Calculated properties

| compound | space group | functional | remark | result |
|---|---|---|---|---|
| Li4(BH4)Cl3 | P31c | GGA-PBEsol | - | magnetic moment 0.00 μB/formula unit |
| LuYO2(O2) | P3m1 | r²SCAN+rVV10 | - | magnetic moment 0.00 μB/formula unit |
| NbMoSe₂Te₂ | P3m1, No. 156 | BEEF-vdW | - | net moment per formula unit 0.00 μB |
| CuAl2O4 | Fd-3m | HSE06 hybrid DFT | - | net moment 1.00 μB/formula unit |
| IrMnTe₄ | P2/m, No. 10 | N12 | other calculations of this phase find no net moment | net magnetic moment 2.86 μB/formula unit |
| Li3Cu2Al5S10 | I-42d | r2SCAN meta-GGA | - | total moment μ_tot 0.00 μB per formula unit |
| Yb2Au3Sn2 | R-3m | r²SCAN+rVV10 | - | magnetic moment 0.00 μB/formula unit |
| Y₂Au₂In | P4/mbm, No. 127 | r2SCAN meta-GGA | - | net magnetic moment 0.00 μB per formula unit |
| Y₅Sc | Cmmm, No. 65 | r2SCAN meta-GGA | - | magnetic moment 1.3 μB/formula unit |
| CuAl2Cr3Se8 | R3m | r2SCAN meta-GGA | - | magnetic moment 0.00 μB/formula unit |
| NaSiO(OH)₃ | P2₁3, No. 198 | r²SCAN+rVV10 | - | total moment μ_tot 0.00 μB per formula unit |
| Y₁₀NiHg₃ | P6₃/mmc, No. 194 | GGA-PBE | - | magnetic moment 0.00 μB per formula unit |
| KFeTiS₃ | Cmcm, No. 63 | r2SCAN meta-GGA | - | magnetic moment 0.00 μB per formula unit |
| Mn₅Si₃B | Cmc2₁, No. 36 | r2SCAN meta-GGA | - | net moment 13.15 μB/formula unit |
| Mn3Fe6Co2Ni4 | P-1 | N12 | doubtful; another spin order may be lower | net magnetic moment per f.u. 10.37 μ_B |
| YOsSi | Pnma, No. 62 | r2SCAN meta-GGA | - | total spin moment 0.00 μB per formula unit |